{"compound": "CrVF₈ (chromium vanadium fluoride)", "space_group": "P2, no. 3", "method": "r2SCAN+U+rVV10", "unit-cell volume [Å³]": 1047, "number of formula units Z": 8}
{"compound": "ZnIn₂SnSb₄ (zinc indium tin antimonide)", "space_group": "Pmm2, no. 25", "method": "SOGGA", "unit cell volume [Å³]": 260.2, "number of atoms in the cell": 8, "volume per atom [Å³]": 32.52}
{"compound": "FrLi2As", "space_group": "Pmmn", "method": "r²SCAN", "unit-cell volume (8 atoms) [Å³]": 221.7}
{"compound": "Ga₄B₃N₆P", "space_group": "R3m, no. 160", "method": "GGA-PBEsol", "volume of the unit cell (hexagonal axes) [Å³]": 414.4, "number of formula units Z": 3}
{"compound": "C₅H₅FIN", "space_group": "P2₁/m, no. 11", "method": "HSE06+D3", "unit cell volume (Z = 2) [Å³]": 363.1, "volume per atom [Å³]": 13.96}
{"compound": "intermetallic NiIr", "space_group": "P4/mmm, no. 123", "method": "SevenNet-l3i5 (machine-learned potential)", "cell volume V [Å³]": 25.37, "number of atoms in the cell": 2, "volume per atom [Å³]": 12.69}
{"compound": "BaSnF₆ (barium tin fluoride)", "space_group": "R-3m, no. 166", "method": "r²SCAN", "unit cell volume (hexagonal axes, 24 atoms) [Å³]": 362.2}
{"compound": "SrOHF", "space_group": "Pmn2₁, no. 31", "method": "r²SCAN", "unit cell volume [Å³]": 116.2, "number of atoms in the cell": 8}
{"compound": "MgCd₂Zn₂O₅ (magnesium cadmium zinc oxide)", "space_group": "Imm2, no. 44", "method": "MACE-MPA-0+D3(BJ) (machine-learned potential)", "conventional cell volume [Å³]": 274.3, "number of formula units Z": 2}
{"compound": "intermetallic Ta₃Sn", "space_group": "Cmcm, no. 63", "method": "r²SCAN", "volume of the unit cell (16 atoms) [Å³]": 299.5, "volume per atom [Å³]": 18.72}
{"compound": "PbCdSSe", "space_group": "P-6m2", "method": "DFT-LDA", "cell volume V (8 atoms) [Å³]": 244.3, "volume per atom [Å³]": 30.54}
{"compound": "K₂Mo₂O₇ (potassium molybdenum oxide)", "space_group": "P-1, no. 2", "method": "r2SCAN+U", "unit cell volume (22 atoms) [Å³]": 351.8}